Simulation summary

formula; symmetry; method; result
orthorhombic NiB; P212121, orthorhombic; r²SCAN; "PDOS(E_F) of nickel 3d orbitals per eV per atom of Ni 0.54; PDOS(E_F) of boron 2p orbitals per eV per atom of B 0.24"
tetragonal Y4NiAg3; P4/mmm, tetragonal; r²SCAN; "PDOS(E_F) of yttrium 4d orbitals per eV per atom of Y 0.78; PDOS(E_F) of nickel 3d orbitals per eV per atom of Ni 0.54; PDOS(E_F) of silver 4d orbitals per eV per atom of Ag 0.063"
tetragonal TlAuS2; P4/mbm, tetragonal; r2SCAN+rVV10; "PDOS(E_F) of thallium 6s orbitals per eV per atom of Tl 0.009; PDOS(E_F) of thallium 6p orbitals per eV per atom of Tl 0.016; PDOS(E_F) of gold 5d orbitals per eV per atom of Au 0.025; PDOS(E_F) of sulfur 3p orbitals per eV per atom of S 0.041"
monoclinic SrAu11Ge; C2/m, monoclinic; r²SCAN; "PDOS(E_F) of strontium 4d orbitals per eV per atom of Sr 0.30; PDOS(E_F) of gold 5d orbitals per eV per atom of Au 0.080; PDOS(E_F) of germanium 4s orbitals per eV per atom of Ge 0.095; PDOS(E_F) of germanium 4p orbitals per eV per atom of Ge 0.46"